CsCoAlF6 (space group Imma); HSE06; magnetic moment: 0.00 μB/formula unit